[r²SCAN+rVV10] trigonal BaPb₂(BO₃)₂ (P3̄): energy above hull (E_hull) = 44 meV/atom, E_coh = 5.76 eV per atom, theoretical density = 5.62 g/cm³, E_form (SOC) = -2.254 eV per atom
[r²SCAN+U] monoclinic RbK₂CrF₆ (P2₁/c): energy above hull (E_hull) = 26 meV/atom, theoretical density = 3.20 g/cm³
[r²SCAN+rVV10] C18H13BrN2O2 (Pc): energy above hull (E_hull) = 258 meV/atom, E_coh = 5.24 eV per atom, theoretical density = 1.71 g/cm³
[r2SCAN] rhombohedral cesium chlorate (CsClO₃) (R3m): energy above hull (E_hull) = 90 meV/atom, E_coh = 2.93 eV per atom, theoretical density = 3.66 g/cm³; vs expt.: density = 3.568 g/cm³
[r2SCAN] trigonal SrHf(PO₄)₂ (P3̄): energy above hull (E_hull) = 28 meV/atom, E_coh = 6.20 eV per atom, theoretical density = 4.60 g/cm³, E_form (SOC) = -3.058 eV per atom
[r2SCAN] monoclinic strontium fluoroberyllate (SrBeF₄) (P2₁/c): energy above hull (E_hull) = 7 meV/atom, E_coh = 5.44 eV per atom, theoretical density = 3.88 g/cm³
[r2SCAN] tetragonal LiCa₂NS (P4/mmm): energy above hull (E_hull) = 35 meV/atom, E_coh = 4.11 eV per atom, theoretical density = 2.52 g/cm³
[r²SCAN+U+rVV10] monoclinic (VO)₂F₄·3H₂O (C2/c): energy above hull (E_hull) = 0.0 meV/atom, theoretical density = 2.80 g/cm³